## V3Mn5 (Cmmm)
r2SCAN results
elastic stiffness constant C11: 186 GPa
elastic stiffness constant C12: 49.9 GPa
elastic stiffness constant C13: 50.9 GPa
elastic stiffness constant C22: 202 GPa
elastic stiffness constant C23: 22.7 GPa
elastic stiffness constant C33: 203 GPa

## Ag3(AsF6)Br2 (C2/m)
r2SCAN shifted to the HSE06 gap results
real part of the refractive index at 589 nm with the electric field 31° off the a axis: 1.77
refractive index n_b at 589 nm: 1.81
refractive index (589 nm, 33° from c): 1.87

## YSc2AlN4 (R3m)
MACE-MPA-0+D3(BJ) (machine-learned potential) results
K_0: 204 GPa

## Ti27CuP16 (Cm)
r2SCAN results
average Ti Bader charge: 1.15 e
average Cu Bader charge: -0.24 e
average P Bader charge: -1.92 e

## Cs2Ca2NpO6 (C2/m)
r2SCAN+U results
cesium electric field gradient (V_zz): -17.9 ×10²¹ V/m²
η_Q(Cs): 0.13
absolute value of eQV_zz/h at the cesium nucleus: 1.49 MHz
highest zero-field quadrupole resonance frequency of the Cs nuclei: 0.318 MHz
calcium electric field gradient (V_zz): 3.49 ×10²¹ V/m²
η_Q(Ca): 0.11

## EuReH9 (Cmcm)
r2SCAN results
average atomic basin volume of europium from Bader analysis: 19.7 Å^3
average atomic basin volume of rhenium from Bader analysis: 13.2 Å^3
average atomic basin volume of hydrogen from Bader analysis: 7.1 Å^3

## Ta2PtNiCu2Al2 (P-4m2)
HSE06 results
density of electronic states g(E) within roughly 0.2 eV on either side of the Fermi level: 0.267 states/eV per atom
G_VRH: 57.18 GPa
E_VRH: 156.3 GPa
C11: 283.2 GPa
C12: 120.6 GPa
C13: 176.7 GPa

## ordered YNi2As0.5P1.5 (P-4m2)
r2SCAN results
K_0: 150 GPa

## Cu2ZnO4 (I41/a)
r2SCAN results
E above hull: 71 meV atom⁻¹
cohesive energy of the solid: 3.81 eV atom⁻¹
mass density: 6.30 g cm⁻³

## AgZnRuF6 (P-31c)
r2SCAN results
E above hull: 54 meV atom⁻¹
cohesive energy of the solid: 3.69 eV atom⁻¹
mass density: 5.04 g cm⁻³

## PtTi2Te4 (Cm)
r2SCAN+rVV10 results
maximum local magnetic moment: 0.55 μB
spontaneous magnetization: 0.00 T
abs((N_↑ − N_↓)/(N_↑ + N_↓)) at E_F: 0.00 %
energy of the lowest non-ferromagnetic order relative to the ferromagnetic state: -7 meV per magnetic atom

## boron nitride (F-43m), vacancy on the N sublattice adjacent to a Be-on-B substitution
HSE06 results
remark: shallow levels aren't counted
q_max (most positive stable charge): 2 e

## NiCu3Ag2 (P-3m1)
PBEsol results
density of electronic states g(E) within roughly 0.2 eV on either side of the Fermi level: 0.469 states/eV per atom

## CsRbPbF6 (P312)
r2SCAN results
cesium electric field gradient (V_zz): 1.85 ×10²¹ V/m²
η_Q(Cs): 0.00
absolute value of eQV_zz/h at the cesium nucleus: 0.153 MHz
highest zero-field quadrupole resonance frequency of the Cs nuclei: 0.033 MHz
rubidium electric field gradient (V_zz): 5.46 ×10²¹ V/m²
η_Q(Rb): 0.00

## ordered LiMg0.5Hg0.5F3 (R3), [0001] axis strained uniaxially by +3%
r2SCAN results
mean atomic volume: 11.3 Å3/atom

## Sn4TeSe2S (P2/m)
r2SCAN+rVV10 results
remark: has imaginary modes; without LO-TO splitting
highest Γ-point phonon frequency: 160 cm⁻¹

## Ti2Ag4Ni2B (I4/mmm)
PBEsol results
frequency of the lowest Γ-point optical mode (negative values denote imaginary frequencies): -84.26 cm⁻¹

## Rh3H8 (Pm-3m)
r2SCAN results
distance between the nearest rhodium and hydrogen atoms: 1.81 Å

## LaAu2Al2 (P4/nmm)
r2SCAN results
Fermi-level DOS projected onto La 5d orbitals (per eV per La atom): 1.07
Fermi-level DOS projected onto La 4f orbitals (per eV per La atom): 0.095
Fermi-level DOS projected onto Au 5d orbitals (per eV per Au atom): 0.11
Fermi-level DOS projected onto Al 3p orbitals (per eV per Al atom): 0.48

## Ba12Au6Bi (Im-3)
r2SCAN results
E above hull: 40 meV atom⁻¹
cohesive energy of the solid: 3.13 eV atom⁻¹
mass density: 6.43 g cm⁻³
formation energy E_f calculated with spin–orbit coupling (SOC): -0.643 eV atom⁻¹

## ZrO2/crystalline CuMo interface
r2SCAN with HSE06 band edges results
remark: a learned potential made the glass; doubtful
Schottky barrier Φ_p: 3.925 eV

## Zr3Pt4Sb4 (I-42m)
HISS results
computed band gap: 1.66 eV

## copper-zirconium-silicon metallic glass (70 at.% Cu, 18 at.% Zr and 12 at.% Si)
r2SCAN results
remark: a learned potential made the glass
ρ: 7.73 g cm⁻³

## CsGaTe2 (C2/c)
r2SCAN+rVV10 results
m_h* along a: 0.63 m_e
hole eff. mass (b direction): 0.63 m_e